Simulation summary

r2SCAN+U gives tungstic oxide (P21/c) a volume of the unit cell (Z = 4) of 214.9 Å³. r2SCAN+rVV10 predicts that LaNiPdAs2 (F222) has a conventional cell volume of 364.9 Å³ and a number of atoms in the cell of 20. r2SCAN+rVV10 gives KRhSb (P4/nmm) a volume of the conventional unit cell (Z = 2) of 159.0 Å³. PET-OMAD-S (machine-learned potential) predicts that Ba2CaAu (Pmmn) has a unit-cell volume (8 atoms) of 339.1 Å³. DFT-r2SCAN predicts that Sc5MgP6 (C2/m) has a unit cell volume of 454.1 Å³ and a number of atoms in the cell of 24. DFT-r2SCAN gives LaAlTeO6 (P312) a unit-cell volume (Z = 1) of 116.6 Å³ and a volume per atom of 12.96 Å³. r2SCAN+rVV10 gives B2 MgSc a unit-cell volume of 46.25 Å³, a number of atoms in the cell of 2 and a volume per atom of 23.13 Å³. DFT-r2SCAN predicts that SrCu2F6 (C2/c) has a conventional cell volume of 504.0 Å³, a number of atoms in the cell of 36 and a volume per atom of 14.00 Å³.